Within rev-vdW-DF2, 1T-titanium(IV) telluride is found to have a conventional cell volume (3 atoms) of 79.62 Å³. Within r2SCAN meta-GGA, Na3B6O10Cl (space group P212121, #19) is found to have a unit cell volume of 943.2 Å³ and a number of atoms in the cell of 80. Al3B3N4As2 (space group Amm2, #38) was studied in PBE+D3(BJ), where its cell volume V equals 336.5 Å³, its number of atoms in the cell equals 24 and its volume per atom equals 14.02 Å³. Pd8Bi2S (space group Immm, #71) was studied in r2SCAN meta-GGA, where its volume of the unit cell equals 376.0 Å³, its number of formula units Z equals 2 and its volume per atom equals 17.09 Å³. Within r2SCAN+U, Mg3NiMn2O6 (space group P-3m1, #164) is found to have a unit cell volume of 235.4 Å³ and a number of formula units Z of 2. InNaO (space group P4/mmm) was studied in rVV10, where its conventional cell volume equals 52.15 Å³ and its number of atoms in the cell equals 3. HgYAuGa (space group F-43m, #216) was studied in WC, where its cell volume equals 323.0 Å³ and its number of atoms in the cell equals 16. TiNbMo4 (space group P-3m1, #164) was studied in PET-OMat-S (machine-learned potential), where its unit cell volume (6 atoms) equals 96.90 Å³ and its volume per atom equals 16.15 Å³. Within AM05, aluminium arsenide (AlAs) is found to have a volume of the conventional unit cell (Z = 4) of 184.2 Å³. Within r2SCAN meta-GGA, LaCuZn4 (space group P-6m2) is found to have a conventional cell volume (Z = 1) of 104.0 Å³. Within rigid-ion Morse (force field), NiZn5O6 (space group P3m1, #156) is found to have a conventional cell volume of 140.0 Å³ and a number of atoms in the cell of 12. Cd3Se2S (space group Cmc21, #36) was studied in r2SCAN meta-GGA, where its cell volume V equals 665.3 Å³ and its number of formula units Z equals 4.